DFT results

When an AlN(10$\bar{1}$0) [P6$_{3}$mc]/Te(10$\bar{1}$0) [P3$_{1}$21] heterostructure is calculated with r2SCAN+rVV10 with HSE06 band edges, the VBO (film relative to the substrate) is -1.98 eV and the CBO (film relative to the substrate) is 3.25 eV.